Simulation summary

* Ni₂RhGa (space group P4/mmm): r²SCAN μ0M 0.33 T, spin polarization at EF -30 %
* AgScP₂S₆ (space group P-31c): GW (G0W0 from r2SCAN) calculated minimum direct band gap 3.34 eV, renormalisation factor Z at the valence-band maximum 0.76, renormalisation factor Z at the conduction-band minimum 0.75, calculated fundamental gap including spin–orbit effects 3.30 eV, calculated minimum vertical band gap in the presence of SOC 3.34 eV